Computed values

As measured, unstrained GaP (cubic, F-43m) has a band gap of 2.26 eV (300 K). When 3C-gallium phosphide ((001) plane strained biaxially by -2.4%) is calculated with revPBE, the calculated band gap is 1.40 eV.

We ran DFT (PBEsol) on Li₂RhGa [F4̄3m] and found that its density of states within about 0.2 eV of the Fermi level is 0.326 states/eV per atom, its mean Fermi velocity is 7.829 10⁵ m/s, its shear modulus (Hill average) is 39.21 GPa, its Young's modulus (Hill average) is 103.0 GPa, its elastic constant C11 is 116.3 GPa and its elastic constant C12 is 79.94 GPa.

When IrAgCu₂ [P3m1] is calculated with r2SCAN meta-GGA, the lowest optical phonon at the zone centre (negative if imaginary) is 51.44 cm⁻¹.

We ran BEEF-vdW against the same mixture on SrNiIn2 [Cmcm] (compare: mixture) and found that its energy in BEEF-vdW above the mixture of its competing phases is -6 meV per atom.

We ran r2SCAN+rVV10 on B₄O₅S [P1̄] and found that its net magnetic moment is 0.00 μB per atom.

We ran r2SCAN+rVV10 on GeSbTe₂Cl [R3m] and found that its density is 5.36 g/cm³ and its cohesive energy is 2.95 eV/atom.

We ran r2SCAN meta-GGA on KNaB2O4 [C2] and found that its static dielectric constant is 7.7.

When Yb₂InGe₂ [P4/mbm] is calculated with r2SCAN meta-GGA, the formation energy is -0.72 eV per atom.